crystal	space group	functional	result
tetragonal Sr₃CdF₈	No. 139	r²SCAN	in-plane (ab) hole effective mass 4.2 m_e; hole effective mass along the c axis 11 m_e
monoclinic SmYNCl₃	No. 12	r²SCAN	hole effective mass along the b axis 0.78 m_e